Simulation summary

r2SCAN+D3(BJ)-ATM predicts that a 2D sheet of ZrS2 (space group No. 166) (2 ML) has a cleaving energy of 0.25 J/m².
r2SCAN and r2SCAN+rVV10 gives MgSb2S4 (space group C2/m) an ωLO,max of 360 cm⁻¹.
HSE06 gives MgBe5S2Te4 (space group No. 156) (-1.5% axial strain in the [0001] direction) a lowest zone-centre optic mode frequency (negative when imaginary) of 30.77 cm⁻¹.
r2SCAN gives ZnGaPS (space group No. 160) (remark: signs depend on the cell's orientation) a piezoelectric matrix element d15 (strain-charge form) of 0.6 pC/N, a piezoelectric matrix element d22 (strain-charge form) of 0.2 pC/N, a piezoelectric matrix element d31 (strain-charge form) of 0.2 pC/N and a piezoelectric matrix element d33 (strain-charge form) of 0.0 pC/N.